{"compound": "C4F6", "space_group": "R-3m", "method": "DFT (LDA)", "unit cell volume (hexagonal axes) [Å³]": 344.1, "number of formula units Z": 3}
{"compound": "hexagonal Pd3Au", "space_group": "#194", "method": "DFT-r2SCAN", "unit cell volume (8 atoms) [Å³]": 125.0}
{"compound": "hexagonal BaGa5", "space_group": "#191", "method": "MACE-MPA-0 (machine-learned potential)", "unit cell volume [Å³]": 140.9, "number of formula units Z": 1}
{"compound": "B2 VRu", "method": "PET-OMat-S (machine-learned potential)", "volume of the conventional unit cell (2 atoms) [Å³]": 27.16}
{"compound": "Mg4ZnO5", "space_group": "Immm", "method": "DFT-PBE", "cell volume V [Å³]": 194.1, "number of formula units Z": 2}
{"compound": "tetragonal Y5InAl4", "space_group": "#123", "method": "DFT-r2SCAN", "cell volume V [Å³]": 239.7, "number of formula units Z": 1}
{"compound": "tetragonal Zr5TaIr2", "space_group": "#115", "method": "SevenNet-l3i5 (machine-learned potential)", "cell volume V (Z = 1) [Å³]": 156.7, "volume per atom [Å³]": 19.59}
{"compound": "In6C3N2", "space_group": "R-3m", "method": "DFT-PBEsol", "unit cell volume (hexagonal axes) [Å³]": 541.3, "number of formula units Z": 3}
{"compound": "orthorhombic NaAuSn", "space_group": "#62", "method": "DFT-PBE", "unit-cell volume (Z = 4) [Å³]": 291.0}
{"compound": "monoclinic Ga5As3Te3", "space_group": "#7", "method": "r2SCAN+rVV10", "unit cell volume (22 atoms) [Å³]": 573.5}
{"compound": "Ti2MoGa2", "space_group": "C2/m", "method": "DFT-PBEsol", "volume of the unit cell (Z = 2) [Å³]": 152.9}
{"compound": "cubic Nb2Co8Ni13B6", "space_group": "#225", "method": "DFT-PBEsol", "unit cell volume (Z = 4) [Å³]": 1117}
{"compound": "Ba3RhSe5", "space_group": "P63/mcm", "method": "DFT-r2SCAN", "cell volume V [Å³]": 509.9, "number of formula units Z": 2, "volume per atom [Å³]": 28.33}
{"compound": "Sn2Se3", "space_group": "C2/m", "method": "r2SCAN+rVV10", "unit cell volume (Z = 2) [Å³]": 260.2}
{"compound": "hexagonal Be3Ga2Si6O18", "space_group": "#192", "method": "DFT-r2SCAN", "conventional cell volume (58 atoms) [Å³]": 694.8}
{"compound": "Bi5Se2S3I5", "space_group": "Cm", "method": "r2SCAN+D4", "unit cell volume (Z = 2) [Å³]": 992.4}
{"compound": "zinc blende ZnS", "space_group": "#216", "method": "WC", "unit cell volume [Å³]": 157.2, "number of atoms in the cell": 8, "volume per atom [Å³]": 19.65}
{"compound": "rhombohedral K2VTe3O12", "space_group": "#166", "method": "r2SCAN+rVV10", "volume of the conventional unit cell (hexagonal axes) [Å³]": 751.1, "number of atoms in the cell": 54}
{"compound": "tetragonal LaYGa2O6", "space_group": "#123", "method": "DFT-r2SCAN", "conventional cell volume (Z = 1) [Å³]": 112.9}
{"compound": "tetragonal Rb2MnF5", "space_group": "#123", "method": "r2SCAN+U", "volume of the conventional unit cell (8 atoms) [Å³]": 151.2}
{"compound": "monoclinic Zn2Hg2TeSe3", "space_group": "#8", "method": "MACE-MPA-0 (machine-learned potential)", "unit cell volume [Å³]": 459.1, "number of atoms in the cell": 16, "volume per atom [Å³]": 28.69}
{"compound": "tetragonal Ca6ZnAl", "space_group": "#139", "method": "DFT-r2SCAN", "cell volume [Å³]": 541.6, "number of atoms in the cell": 16, "volume per atom [Å³]": 33.85}
{"compound": "Ruddlesden-Popper Sr3Fe2O6", "method": "r2SCAN+U", "cell volume V (22 atoms) [Å³]": 304.3}
{"compound": "CeFeCoGe2", "space_group": "I-4m2", "method": "MACE-MPA-0 (machine-learned potential)", "volume of the conventional unit cell (Z = 2) [Å³]": 164.8, "volume per atom [Å³]": 16.48}
{"compound": "β-MoSi2", "space_group": "#180", "method": "PET-OMAD-S (machine-learned potential)", "volume of the unit cell (Z = 3) [Å³]": 118.9}
{"compound": "tetragonal TiIr", "method": "DFT-HSE06", "unit cell volume (Z = 1) [Å³]": 29.49}
{"compound": "monoclinic Sr2FeO4", "space_group": "#12", "method": "r2SCAN+U", "conventional cell volume (Z = 4) [Å³]": 445.5}
{"compound": "triclinic Ta2Nb2As5P3", "space_group": "#1", "method": "GAM", "volume of the unit cell [Å³]": 202.2, "number of formula units Z": 1}
{"compound": "orthorhombic YPt5Al2", "space_group": "#69", "method": "DFT-PBEsol", "cell volume V [Å³]": 496.6, "number of formula units Z": 4}
{"compound": "orthorhombic La4Ag5Au", "space_group": "#38", "method": "DFT-HSE06", "cell volume V (20 atoms) [Å³]": 532.6}
{"compound": "scheelite-type CaMoO4", "method": "DFT-PBEsol", "cell volume V (Z = 4) [Å³]": 306.9}
{"compound": "alpha-PbO2-type GeO2", "method": "DFT-HSE06", "unit cell volume [Å³]": 109.1, "number of formula units Z": 4, "volume per atom [Å³]": 9.090}